First-principles data

- L12 AlNi3: EAM (force field) unit cell volume 48.47 Å³, number of formula units Z 1
- MgPb4S5 (#166): HSE06 volume of the unit cell (hexagonal axes) 739.7 Å³, number of formula units Z 3
- AuMg5Ga4 (R-3m): PBEsol unit cell volume (hexagonal axes, Z = 3) 567.4 Å³
- N2SrZn2 (#164): PET-MAD-S 1.6 (machine-learned potential) cell volume (Z = 1) 67.13 Å³, volume per atom 13.43 Å³